First-principles data

1. LaSi2 (P6/mmm, No. 191): PBEsol density ρ 5.15 g cm⁻³, density of states at the Fermi energy 0.79 per eV per atom [lab value: LaSi2 (tetragonal, ThSi2 type, I41/amd): density 5 g/cm³]
2. LiMg2Ru (Fm-3m): r²SCAN density ρ 4.08 g cm⁻³, E_hull (compound itself excluded from the hull) 134 meV per atom, cohesive energy E_c 2.79 eV atom⁻¹, density of states at the Fermi energy 0.41 per eV per atom
3. Fe2O3 (R3m, No. 160): r2SCAN+U density ρ 4.95 g cm⁻³, E_hull (compound itself excluded from the hull) 110 meV per atom [lab value: Fe2O3 (hematite, R-3c): density 5100 kg/m³]
4. V2O5 (I213): r²SCAN density ρ 1.48 g cm⁻³, E_hull (compound itself excluded from the hull) 72 meV per atom, cohesive energy E_c 5.77 eV atom⁻¹ [lab value: V2O5 (Pmmn): density 3.35 g/cm³ (298 K); V2O5 (orthorhombic, Pmmn): cohesive energy 3802 kJ/mol, or 5.629 eV per atom (atomization energy at 0 K)]
5. ThPa3Co4Sn4 (C2), no spin: r²SCAN density ρ 10.30 g cm⁻³, cohesive energy E_c 5.15 eV atom⁻¹, density of states at the Fermi energy 0.687 per eV per atom
6. CsLiH2 (P4/mmm, No. 123): r²SCAN density ρ 2.90 g cm⁻³, E_hull (compound itself excluded from the hull) 178 meV per atom, cohesive energy E_c 1.92 eV atom⁻¹
7. AgBaAs (P-6m2, No. 187): PBEsol density ρ 6.604 g cm⁻³, average nearest-neighbour interatomic distance 2.895 Å, a-axis length 4.524 Å, unit-cell edge length c 4.540 Å, average Ag-site bond length (3 nearest neighbors) 2.612 Å
8. cubic CsFeO2: r²SCAN density ρ 4.79 g cm⁻³, cohesive energy E_c 4.53 eV atom⁻¹